Calculated properties

PET-MAD-S 1.6 (machine-learned potential) predicts that CrB-type NiB has a unit cell volume of 63.06 Å³ and a number of atoms in the cell of 8. r²SCANh predicts that Ca16La7BeSb8O48 in P1 has a volume of the conventional unit cell of 1097 Å³, a number of atoms in the cell of 80 and a volume per atom of 13.71 Å³.